First-principles data

Task: estimate the r2SCAN with spin–orbit coupling result for the rubidium copper vanadium sulfide RbCu₂VS₄ (Ama2, No. 40).
Answer: valence-band spin splitting 0.00 meV, α (VB spin splitting) 0.07 eV Å and spin-orbit-induced spin splitting in the conduction band 7 meV

Q: What does r2SCAN with spin–orbit coupling give for KH2ICl8 (P-1)?
A: The valence-band spin splitting is 0.00 meV, the α (VB spin splitting) is 0.00 eV Å, the spin-orbit-induced spin splitting in the conduction band is 0.00 meV and the conduction-band spin-splitting coefficient α is 0.00 eV Å.